DFT-r2SCAN gives CaMg11Rh [C2/m, monoclinic] a formation enthalpy of -0.12 eV/atom.